DFT results

Crystal; Space group; Theory; Electronic permittivity behind the polarons
monoclinic barium disulfide; C2/c; perturbation theory for the dielectric response (r2SCAN); 4.71